Simulation summary

formula  functional  remark  wetting angle [°]
Rh(111) on LiAlO2(100) (γ-LiAlO2 structure)  r²SCAN+rVV10  this method failed a lab check: a work of adhesion's change between two substrates  136